Computed values

Na5LuW4O16 (space group C2/m) by LDA -> static k value 7
F6SnZr (space group P2/c) by r2SCAN+rVV10 -> static k value 17
Ag2Te3 (space group P2_12_12) by r2SCAN+rVV10 -> static k value 21
orthorhombic bismuth metasilicate (space group Cmc2_1) by r²SCAN -> static k value 35 [observed: static permittivity = 30 (orthorhombic)]